DFT results

* strontium dioxide (space group C2/c, monoclinic): r2SCAN m_e* 0.98 m_e
* SnTe2Se6 (space group C2/m, monoclinic): r2SCAN+rVV10 m_e* 0.25 m_e
* KPb2Br5 (space group I4/mcm, tetragonal): r2SCAN+rVV10 m_e* 0.55 m_e
* Sr2InTaO6 (space group Fm-3m): r2SCAN m_e* 3.20 m_e
* RbNa2Cu3P2 (space group R-3m, rhombohedral): HSE06 m_e* 0.33 m_e
* CaF2 (space group Fm-3m): r2SCAN m_e* 0.57 m_e
* Tl3RuCl7 (space group Cm, monoclinic): r2SCAN+rVV10 m_e* 9.40 m_e
* beta-chromic phosphate: r2SCAN+U m_e* 2.90 m_e
* TlBiCl4 (space group C2/c, monoclinic): r2SCAN+rVV10 m_e* 1.60 m_e
* Na4CeTb3S8 (space group R-3m, rhombohedral): r2SCAN m_e* 0.67 m_e
* Mg2AsN3 (space group Cmc21, orthorhombic): r2SCAN m_e* 0.29 m_e
* InAl3P3Sb (space group Amm2, orthorhombic): r2SCAN (remark: doubtful: the gap is so narrow that the bands may be inverted) m_e* 0.31 m_e
* CsMnRu2O8 (space group P-1, triclinic): r2SCAN m_e* 5.00 m_e
* C21H13NOS2 (space group P-1, triclinic): r2SCAN+rVV10 m_e* 4.60 m_e
* BaBeUN3 (space group P21/m, monoclinic): r2SCAN m_e* 0.81 m_e
* RbCuNb3Cl9 (space group P-1): r2SCAN m_e* 21.00 m_e